Within DFT-r2SCAN, monoclinic magnesium tetrafluoroborate [C2/m] is found to have a root mean square displacement (RMSD) of boron atoms along a single axis at 0 K of 5.4 pm, a root mean square displacement (RMSD) of boron atoms along a single axis at 300 K of 9.0 pm, a root mean square displacement (RMSD) of fluorine atoms along a single axis at 0 K of 6.6 pm, a root mean square displacement (RMSD) of fluorine atoms along a single axis at 300 K of 12.4 pm, a root mean square displacement (RMSD) of magnesium atoms along a single axis at 0 K of 5.2 pm and a root mean square displacement (RMSD) of magnesium atoms along a single axis at 300 K of 9.0 pm. Within DFT-r2SCAN, Sr6TiO8 [Fm-3m] is found to have a root mean square displacement (RMSD) of oxygen atoms along a single axis at 0 K of 5.8 pm, a root mean square displacement (RMSD) of oxygen atoms along a single axis at 300 K of 8.2 pm, a root mean square displacement (RMSD) of titanium atoms along a single axis at 0 K of 4.0 pm, a root mean square displacement (RMSD) of titanium atoms along a single axis at 300 K of 6.8 pm, a root mean square displacement (RMSD) of strontium atoms along a single axis at 0 K of 4.0 pm and a root mean square displacement (RMSD) of strontium atoms along a single axis at 300 K of 8.2 pm. Within DFT-r2SCAN, trigonal Cd1 Mg1 Te2 [P3m1] is found to have a root mean square displacement (RMSD) of magnesium atoms along a single axis at 0 K of 6.4 pm, a root mean square displacement (RMSD) of magnesium atoms along a single axis at 300 K of 14.6 pm, a root mean square displacement (RMSD) of cadmium atoms along a single axis at 0 K of 4.9 pm, a root mean square displacement (RMSD) of cadmium atoms along a single axis at 300 K of 15.7 pm, a root mean square displacement (RMSD) of tellurium atoms along a single axis at 0 K of 4.4 pm and a root mean square displacement (RMSD) of tellurium atoms along a single axis at 300 K of 13.5 pm. Within DFT-r2SCAN, AgIn3P2Se2 [P-4m2] is found to have a root mean square displacement (RMSD) of indium atoms along a single axis at 0 K of 4.2 pm and a root mean square displacement (RMSD) of indium atoms along a single axis at 300 K of 11.1 pm. cubic Al1 Ga3 N4 [P4̄3m] was studied in DFT-r2SCAN, where its root mean square displacement (RMSD) of nitrogen atoms along a single axis at 0 K equals 4.8 pm, its root mean square displacement (RMSD) of nitrogen atoms along a single axis at 300 K equals 6.0 pm, its root mean square displacement (RMSD) of aluminum atoms along a single axis at 0 K equals 4.2 pm, its root mean square displacement (RMSD) of aluminum atoms along a single axis at 300 K equals 5.6 pm, its root mean square displacement (RMSD) of gallium atoms along a single axis at 0 K equals 3.5 pm and its root mean square displacement (RMSD) of gallium atoms along a single axis at 300 K equals 5.6 pm. trirutile zinc tantalate was studied in DFT-r2SCAN, where its root mean square displacement (RMSD) of oxygen atoms along a single axis at 0 K equals 5.4 pm, its root mean square displacement (RMSD) of oxygen atoms along a single axis at 300 K equals 7.5 pm, its root mean square displacement (RMSD) of zinc atoms along a single axis at 0 K equals 4.3 pm, its root mean square displacement (RMSD) of zinc atoms along a single axis at 300 K equals 8.3 pm, its root mean square displacement (RMSD) of tantalum atoms along a single axis at 0 K equals 2.8 pm and its root mean square displacement (RMSD) of tantalum atoms along a single axis at 300 K equals 6.4 pm. Within DFT-r2SCAN, tetragonal Be2 Cu1 Ga1 Se4 [I4̄2m] is found to have a root mean square displacement (RMSD) of selenium atoms along a single axis at 0 K of 4.0 pm and a root mean square displacement (RMSD) of selenium atoms along a single axis at 300 K of 8.2 pm. Within DFT-r2SCAN, triclinic Hf1 O8 Ti3 [P1̄] is found to have a root mean square displacement (RMSD) of oxygen atoms along a single axis at 0 K of 5.3 pm, a root mean square displacement (RMSD) of oxygen atoms along a single axis at 300 K of 7.4 pm, a root mean square displacement (RMSD) of titanium atoms along a single axis at 0 K of 3.8 pm, a root mean square displacement (RMSD) of titanium atoms along a single axis at 300 K of 6.2 pm, a root mean square displacement (RMSD) of hafnium atoms along a single axis at 0 K of 2.7 pm and a root mean square displacement (RMSD) of hafnium atoms along a single axis at 300 K of 5.4 pm. monoclinic Cu2 Ga2 S3 Te1 [C2] was studied in DFT-r2SCAN, where its root mean square displacement (RMSD) of tellurium atoms along a single axis at 0 K equals 3.7 pm and its root mean square displacement (RMSD) of tellurium atoms along a single axis at 300 K equals 9.0 pm.